{"compound": "Cu3Be2O5", "space_group": "C2", "method": "a test of r2SCAN+U's magnetic order (no splitting calculated)", "remark": "not an altermagnet", "HSE06-calculated average altermagnetic (AM) splitting of opposite-spin bands [eV]": 0.000}